DFT results

- cubic AgTaO3: SevenNet-l3i5 (machine-learned potential) conventional cell volume 63.95 Å³, number of atoms in the cell 5
- MgZn2O3 [C2221]: r2SCAN conventional cell volume (24 atoms) 283.2 Å³, volume per atom 11.80 Å³
- hexagonal Na4Ga3Ge3O12(OH) [P63, no. 173]: r2SCAN unit cell volume (48 atoms) 699.8 Å³
- hexagonal LaOs2 [P63/mmc, no. 194]: HSE06 volume of the unit cell (12 atoms) 227.4 Å³
- tetragonal VFeRhPd [P4mm, no. 99]: r2SCAN volume of the unit cell 54.84 Å³, number of formula units Z 1, volume per atom 13.71 Å³
- orthorhombic AuSi [Immm, no. 71]: HSEsol volume of the conventional unit cell (8 atoms) 140.1 Å³
- monoclinic Cs2Se [P21/c, no. 14]: PET-OMAD-S (machine-learned potential) volume of the unit cell (Z = 4) 507.5 Å³, volume per atom 42.29 Å³
- tetragonal CSe2 [P42/mnm, no. 136]: r2SCAN+D3(BJ) unit-cell volume 184.0 Å³, number of formula units Z 2
- xenotime YPO4 [I41/amd, no. 141]: MACE-MPA-0+D3(BJ) (machine-learned potential) unit cell volume (24 atoms) 290.8 Å³
- tetragonal Sr4MgZn [P4/mmm, no. 123]: r2SCAN unit-cell volume 241.7 Å³, number of formula units Z 1
- rhombohedral NaGdGe30Te24Se8 [R3m, no. 160]: r2SCAN+rVV10 unit cell volume (hexagonal axes, 192 atoms) 5117 Å³
- MgPb2I6 [C2/m]: optB88-vdW cell volume V 743.0 Å³, number of atoms in the cell 18